r2SCAN gives monoclinic Ba2Cu4Zn5 (C2/m) a unit-cell volume of 445.5 Å³, a number of atoms in the cell of 22 and a volume per atom of 20.25 Å³.
r2SCAN predicts that tetragonal Sc4InGe3O4 (P-4m2) has a cell volume V (12 atoms) of 195.2 Å³.
PBE predicts that hexagonal Zr6GeSb2 (P-62m) has a cell volume V of 198.0 Å³, a number of atoms in the cell of 9 and a volume per atom of 22.00 Å³.
r2SCAN+rVV10 predicts that tetragonal Ba4AgGa5Se12 (P-4) has a unit cell volume of 1225 Å³ and a number of formula units Z of 2.